DFT results

| Compound | Symmetry | Theory | Result |
|---|---|---|---|
| AgHgSI | P212121, no. 19 | r2SCAN+rVV10 | cohesive energy 2.36 eV/atom |
| NaCr2O4 | C2/m | PBE | cohesive energy 5.05 eV/atom; states at Fermi level 0.60 per eV per atom |